Calculated properties

At the HSE06 level, tetragonal LaPt2Ga2 (#129) shows a ΔHf of -1.13 eV/atom.

According to r2SCAN+D3(BJ), orthorhombic CsMg3CdP3 (#25) has a ΔHf of -0.69 eV/atom.

According to GFN1-xTB (tight binding), monoclinic Ga3Al5PAs7 (#6) (+1.6% [001] uniaxial strain) has a volume per atom of 22.5 Å^3/atom.

According to r²SCAN, tetragonal La2Pd3AgAl4 (#115) has an unscreened Drude ħω_p of 4.32 eV, a lowest principal unscreened plasma frequency of 3.11 eV, a lowest plasmon energy ħω_pl of 12.43 eV, a localised surface plasmon Q factor (−ε1/ε2) for 633 nm light of 0.79, a total solar absorptance of an opaque surface of 34 % and a T_vis of a 10 nm film of 37 %.

At the HSE06 level, triclinic C12H11Cl3N3Ru (#2) shows a calculated band-gap energy of 2.02 eV.

At the r²SCAN level, hexagonal Sc2PBi (#194) shows a length of lattice vector a of 3.926 angstrom, a c lattice constant of 13.56 angstrom, a density ρ of 6.051 g cm⁻³ and an average nearest-neighbor distance of 2.759 angstrom.

At the DD-RSH-CAM level, a magnesium atom occupying a lanthanum lattice site (Mg_La) in α-LaB3O6 (remark: further charges may be stable) shows a transition level ε(0/-) measured from the VBM of 2.53 eV and a transition level ε(0/-) measured down from the CBM of 7.10 eV.

At the r²SCAN level, monoclinic Ca4Au5Si2 (#10) shows an elastic tensor component C11 of 98.9 GPa, an elastic tensor component C12 of 47.1 GPa, an elastic tensor component C13 of 55.4 GPa, an elastic tensor component C22 of 79.9 GPa, an elastic tensor component C23 of 49.1 GPa and an elastic tensor component C33 of 122 GPa.

At the r²SCAN level, a-Ge32S16Te52 (remark: a learned potential made the glass) shows a static relative permittivity εr of 21.8.

According to r²SCAN, Ag2BeSnS4 (I-4) (remark: signs depend on the cell's orientation) has a linear electrooptic coefficient r41 (electronic only) of -2.29 pm/V, a linear electrooptic coefficient r63 (electronic only) of -2.23 pm/V, a linear electrooptic coefficient r13 (electronic only) of -3.11 pm/V and a linear electrooptic coefficient r51 (electronic only) of -3.20 pm/V.

At the r2SCAN+rVV10 and r2SCAN level, orthorhombic BaAl2Se2S2 (#66) shows an αe of 1.90, a binding energy of the electron polaron of 55 meV, a polaronic electron mass of 0.97 m_0, a hole Fröhlich parameter αh of 2.64, a binding energy of the hole polaron of 77 meV and an average longitudinal optical (LO) phonon energy of 28 meV.

According to HSE06 + SOC, trigonal W3MoSe6S2 (#156) has a Seebeck coefficient along a at zero doping and T = 600 K of -171 uV/K and a Seebeck coefficient along a at zero doping and T = 900 K of -131 uV/K.

At the MS-B86bl level, cubic WO3 (#221) (P = 10 GPa) (remark: doubtful) shows a direction-averaged hole mass mh (harmonic mean) of 1.646 m_0.

According to r²SCAN, tetragonal Y2TiGaN (#123) has an Im ε_inter at ħω = 3 eV of 13 and an Im ε_inter at ħω = 5 eV of 6.2.

According to r2SCAN+rVV10, vulcanite CuTe (Pmmn) has a modulus of rigidity of 16.1 GPa, a Young's modulus of elasticity of 40.8 GPa, a Poisson ratio of 0.27, a density ρ of 6.99 g cm⁻³, a bulk modulus of 25.2 GPa and a universal anisotropy of 1.1. In the lab, CuTe (Pmmn) shows a density of 7.09 g/cm³ (orthorhombic, 298 K).

According to HSE06, tetragonal Ag3Sn2Sb (#123) (with the lattice vectors of Cu3Sn2Sb) has a calculated band-gap energy of 0.00 eV.

According to r²SCAN, interstitial F in Fe4AlSi3 (P4/mmm) has a binding energy (BE) of one additional F atom of -2.23 eV, a ΔV_rel(F_i) of 14.0 Å^3 and a net spin moment change of the simulation cell after inserting one fluorine atom of 0.00 μ_B.

According to r2SCAN+rVV10, K3CrS3 (C2/m) has a ⟨q_Bader⟩(K) of 0.81 e, a ⟨q_Bader⟩(Cr) of 1.29 e and a ⟨q_Bader⟩(S) of -1.24 e.

According to r²SCAN, a statistically disordered mixed crystal of SrRh1.5Ag0.5Ge2 (#139) has an alloy formation energy relative to the end members of 63.1 meV/atom, an interaction parameter Ω of 0.842 eV per shared site, a density ρ of 7.47 g cm⁻³ and a relative volume deviation from Vegard's law of -0.3 %.

At the r2SCAN+rVV10 level, monoclinic Rb3BrClF (#11) shows a splitting of the top two valence bands of 0.00 eV.

According to r²SCAN, Mg2PtZn3 (R-3m) has a reflectance (λ = 450 nm) of 62 %, a reflectance (λ = 550 nm) of 63 %, a reflectance (λ = 633 nm) of 68 % and a reflectance (λ = 650 nm) of 68 %.

According to HSE06, Eu2IrH5 (I4mm) has a calculated band-gap energy of 0.89 eV.

According to r2SCAN+rVV10, a hexagonal Pd2Si(10-10)/hexagonal GaS(0001) junction has a d_min (film–substrate) of 2.42 angstrom and a dipole-induced potential shift at the interface of 0.59 eV.

According to r2SCAN with HSE06 band edges, a silicon atom occupying a gallium lattice site (Si_Ga) in tetragonal AgHg2GaS4 (#121) (growth conditions most conducive to defect formation) has a defect formation energy of the +1 charge state for EF at the valence band edge of -0.96 eV and a defect formation energy of the 0 charge state for EF at the valence band edge of 0.22 eV.